Mo4Y2O15 (space group P21/c, #14), migration of the Y vacancy, ion charge: 3, path: the easiest that leads in all three directions by r²SCAN on a learned potential's paths (remark: The barrier in all three directions came out 0.31 eV below that of the easiest path, which can't be so. The two calculations each had a search of their own, and differ in their size corrections or in the hops that they took to DFT, so both are that unsure) => energy barrier for 3D migration 2.45 eV
SrGeOSe2 (space group P212121), Sr migration by the vacancy mechanism, charge: 2, path: the easiest that leads in all three directions by r²SCAN on a learned potential's paths => energy barrier for 3D migration 1.69 eV
HfZrO4 (space group Cmmm), O migration by the vacancy mechanism, charge: -2, path: the easiest that leads in all three directions by r²SCAN on a learned potential's paths => energy barrier for 3D migration 1.16 eV
scandium sesquitelluride (space group Fddd, #70), Sc_i diffusion, ion charge: 3, path: the easiest that leads in all three directions by r²SCAN+rVV10 on a learned potential's paths => energy barrier for 3D migration 1.95 eV